DFT results

[DFT (r2SCAN)] Ba₃SrNb₂O₉ (P6₃/mmc, #194), (0001) plane strained biaxially by +3%: energy relative to the unstrained structure = 14.65 meV atom⁻¹, mean in-plane stress σ∥ (positive = tensile) = 4.768 GPa